In experiments on Ca2Al2O5 (Ima2), the density is 3.481 g/cm³ (X-ray density). We ran r²SCAN on brownmillerite Ca₂Al₂O₅ and found that its E_hull is 0.0 meV/atom, its cohesive energy (E_coh) is 6.15 eV atom⁻¹ and its mass density is 3.50 g/cc. We ran r2SCAN+U on monoclinic CuIrAsO₆ in C2/c, No. 15 and found that its E_hull is 73 meV/atom, its mass density is 7.50 g/cc and its ΔH_f (incl. SOC) is -1.029 eV atom⁻¹. We ran r2SCAN+rVV10 on monoclinic Rb₃SmDy₂Se₆ in C2/m, No. 12 (remark: 4f levels left out) and found that its E_hull is 1 meV/atom and its mass density is 5.48 g/cc. We ran r2SCAN+rVV10 on monoclinic C₁₃H₈Cl₂O in C2/c, No. 15 and found that its E_hull is 220 meV/atom, its cohesive energy (E_coh) is 5.27 eV atom⁻¹ and its mass density is 1.60 g/cc. We ran r2SCAN+rVV10 on Cs3YbBr6 in P42/m and found that its E_hull is 0.0 meV/atom, its cohesive energy (E_coh) is 3.40 eV atom⁻¹, its mass density is 4.69 g/cc and its ΔH_f (incl. SOC) is -2.060 eV atom⁻¹. We ran r²SCAN on monoclinic Ba₂Sc₂O₅ in C2/c, No. 15 and found that its E_hull is 145 meV/atom, its cohesive energy (E_coh) is 6.22 eV atom⁻¹ and its mass density is 4.66 g/cc. When tetragonal BaLaCuCoO₅ in P4mm, No. 99 is calculated with r2SCAN+U, the E_hull is 0.0 meV/atom and the mass density is 6.60 g/cc. When tetragonal RaSrCu₂O₄ in P4/mmm, No. 123 is calculated with r2SCAN+U, the E_hull is 51 meV/atom, the mass density is 7.17 g/cc and the ΔH_f (incl. SOC) is -1.846 eV atom⁻¹. When RbInW2O8 in P-3m1 is calculated with r²SCAN, the E_hull is 18 meV/atom, the cohesive energy (E_coh) is 5.73 eV atom⁻¹, the mass density is 5.10 g/cc and the ΔH_f (incl. SOC) is -2.239 eV atom⁻¹. When hexagonal Tl₃OAt in P6₃/mmc, No. 194 is calculated with r2SCAN+rVV10, the E_hull is 0.0 meV/atom, the mass density is 9.54 g/cc and the ΔH_f (incl. SOC) is -0.552 eV atom⁻¹. When orthorhombic Li₂PtPoO₆ in Pnn2, No. 34 is calculated with r²SCAN, the E_hull is 14 meV/atom, the cohesive energy (E_coh) is 4.02 eV atom⁻¹, the mass density is 7.64 g/cc and the ΔH_f (incl. SOC) is -1.154 eV atom⁻¹. When Ba3CaPb2 in Ibam is calculated with r²SCAN, the E_hull is 56 meV/atom, the cohesive energy (E_coh) is 3.01 eV atom⁻¹, the mass density is 5.45 g/cc and the ΔH_f (incl. SOC) is -0.728 eV atom⁻¹. When RbKSr2Bi2 in P4mm is calculated with r2SCAN+rVV10, the E_hull is 44 meV/atom, the cohesive energy (E_coh) is 2.63 eV atom⁻¹, the mass density is 4.32 g/cc and the ΔH_f (incl. SOC) is -0.826 eV atom⁻¹. We ran r2SCAN+rVV10 on trigonal LiSrPuBr₆ in P-31c, No. 163 and found that its E_hull is 42 meV/atom, its cohesive energy (E_coh) is 3.81 eV atom⁻¹, its mass density is 4.68 g/cc and its ΔH_f (incl. SOC) is -2.002 eV atom⁻¹. When orthorhombic SrMg₁₄FeO₁₆ in Pmmm, No. 47 is calculated with r2SCAN+U, the E_hull is 110 meV/atom and the mass density is 3.84 g/cc. We ran r2SCAN+rVV10 on K2TlCuCl4 in Cmcm and found that its E_hull is 48 meV/atom, its cohesive energy (E_coh) is 3.26 eV atom⁻¹, its mass density is 3.65 g/cc and its ΔH_f (incl. SOC) is -1.540 eV atom⁻¹.